First-principles data

Fe2Ni5Pd5 in C2/m by r²SCAN → μ_0M_s 0.89 T, spin polarization at E<sub>F</sub> -59 %